{"compound": "Ga2STe", "space_group": "P-3m1", "system": "+4.5% [1-100]/[0001] shear strain", "method": "r2SCAN+D3(BJ)", "remark": "without LO-TO splitting", "highest zone-center phonon [cm⁻¹]": 313}